Computed values

r²SCAN+rVV10 with HSE06 band edges run on Cs2CdSn3Se8 (P212121), Pr on Cd's site (remark: further charges may be stable; 4f levels left out) finished: transition level above valence band (+1/-1) = 1.77 eV, transition level below conduction band (+1/-1) = 0.24 eV
HSE run on TlInSn2Bi2 (Pm), 2 + 2 superlattice finished: calculated band gap = 0.00 eV
r²SCAN with HSE06 band edges run on CaAl4S7 (Pmn21), S on Al's site, site 4b at 0.12 0.65 0.22, in the growth that favours it most (remark: further charges may be stable) finished: formation energy with Fermi level in mid gap = 1.47 eV
HSE06 with spin–orbit coupling run on YBi2InO6 (P21/c), electrons finished: Seebeck coefficient at 600 K (doping 1e+18 per cm³) = -696 μV/K, Seebeck coefficient at 600 K (doping 1e+19 per cm³) = -498 μV/K, Seebeck coefficient at 600 K (doping 1e+20 per cm³) = -301 μV/K, Seebeck coefficient at 600 K (doping 1e+21 per cm³) = -119 μV/K